Calculated properties

[DFT-PBEsol] Ta₅CrMn₆ in Immm: cell volume = 323.0 Å³, number of atoms in the cell = 24
[PET-OMat-S (machine-learned potential)] RuCo3Si8 in Cmmm: unit cell volume (24 atoms) = 325.8 Å³
[rigid-ion Morse (force field)] rock-salt BaO in Fm-3m: volume of the conventional unit cell (8 atoms) = 166.5 Å³
[r2SCAN+rVV10] Li₇Ca₂N in P2/m: unit-cell volume (20 atoms) = 443.0 Å³
[DFT-PBEsol] ZrVF₆ in I4/mmm: unit cell volume = 263.4 Å³, number of formula units Z = 2
[DFT-r2SCAN] Na₃PO₄ in P2₁/m: unit cell volume = 423.0 Å³, number of formula units Z = 4
[PET-OMAD-S (machine-learned potential)] TiNbW₂N₄ in Amm2: cell volume V (16 atoms) = 160.6 Å³
[DFT-r2SCAN] Sc5Co4In in P4/mmm: volume of the unit cell (Z = 1) = 169.9 Å³
[r2SCAN+SOC] Zr3Ti3Sn2Ge in P-62m: conventional cell volume (9 atoms) = 179.4 Å³
[PET-OMAD-S (machine-learned potential)] HfTiSi₂ in R3̄m: cell volume (hexagonal axes) = 206.0 Å³, number of formula units Z = 3
[DFT-r2SCAN] Sc₁₂Co₅In in Immm: unit-cell volume (Z = 2) = 702.0 Å³
[DFT-r2SCAN] Y₂PSe in I4₁/amd: unit-cell volume (16 atoms) = 374.2 Å³, volume per atom = 23.39 Å³